* C1 Ge1 Nb1 Si1 (space group R3m): WC unit-cell volume (hexagonal axes, Z = 3) 201.5 Å³, volume per atom 16.79 Å³
* BaIn2SiSeS5 (space group P31): HSE06+D3 unit-cell volume 737.4 Å³, number of formula units Z 3